Task: estimate the SevenNet-0+D3(BJ) (machine-learned potential) result for AlGaNb₂O₈ (Cm).
Answer: Hill-averaged shear modulus GH 61.44 GPa, Hill Young's modulus EH 164.7 GPa, highest Gamma-point phonon wavenumber of the calculated cell 909.5 cm^-1, energy relative to the composition-weighted average of GaNbO₄ and AlNbO₄ in their C2/m forms 3.709 meV/atom, Poisson's ratio (Hill) 0.340 and polycrystalline P-wave velocity 7.444 km/s

Task: estimate the PET-OMAD-S (machine-learned potential) result for CdGaSbTe (R3m).
Answer: Hill-averaged shear modulus GH 20.90 GPa, Hill Young's modulus EH 53.64 GPa, C11 71.02 GPa, C12 24.43 GPa, C13 24.55 GPa and C33 82.21 GPa

Task: estimate the r2SCAN result for Bi₂ScAlO₆ (R3).
Answer: Hill-averaged shear modulus GH 58.22 GPa, Hill Young's modulus EH 149.7 GPa, highest Gamma-point phonon wavenumber of the calculated cell 712.5 cm^-1, energy relative to the composition-weighted average of BiAlO₃ and BiScO₃ in their R3c forms 9.410 meV/atom, Poisson's ratio (Hill) 0.285 and polycrystalline P-wave velocity 4.977 km/s

Task: estimate the SevenNet-l3i5 (machine-learned potential) result for SrSiF (R-3m).
Answer: Hill-averaged shear modulus GH 23.96 GPa, Hill Young's modulus EH 63.23 GPa, Poisson's ratio (Hill) 0.320, polycrystalline P-wave velocity 4.917 km/s, speed of sound (shear waves, polycrystal) 2.532 km/s and θD^el 311.2 K